Computed values

formula, symmetry, system, theory, remark, barrier to splitting gaseous N2 in RPBE [eV]
LiPr2Ni2, P4/mbm, (110) surface, RPBE, "on (110), with the saddle 0.17 eV below the gas", 0.00